DFT results

Within r2SCAN, RuGe (Pm-3m) is found to have a cell volume V of 27.33 Å³ and a number of formula units Z of 1. NbCuO3 (R-3) was studied in PBEsol, where its cell volume V (hexagonal axes) equals 333.7 Å³ and its number of atoms in the cell equals 30. AlB2As3 (P-3m1) was studied in LDA, where its cell volume V equals 189.0 Å³ and its number of atoms in the cell equals 12. LaTlOSe (P-3m1) was studied in r2SCAN, where its cell volume V (16 atoms) equals 411.0 Å³. Within r2SCAN+U, Fe2TlNa3O6 (C2/m) is found to have a cell volume V of 277.9 Å³, a number of atoms in the cell of 24 and a volume per atom of 11.58 Å³. C2H3InO5 (I-42d) was studied in r2SCAN+rVV10, where its cell volume V equals 930.2 Å³ and its number of formula units Z equals 8. BeHgGe2As4 (I-4) was studied in r2SCAN, where its cell volume V (Z = 2) equals 359.7 Å³. Within LDA, rhombohedral antimony selenide (R-3m) is found to have a cell volume V (hexagonal axes, 15 atoms) of 383.9 Å³. Zn4GeSb3 (Pm-3m) was studied in GAM, where its cell volume V equals 191.4 Å³ and its number of atoms in the cell equals 8. Within r2SCANh, BaCd15Be8O24 (P1) is found to have a cell volume V (48 atoms) of 584.6 Å³. Within r2SCAN+rVV10, HoDy2K3Se6 (C2/m) is found to have a cell volume V of 678.7 Å³ and a number of formula units Z of 2. Cu2BaO4 (Pnma) was studied in r2SCAN+rVV10, where its cell volume V (28 atoms) equals 429.8 Å³ and its volume per atom equals 15.35 Å³.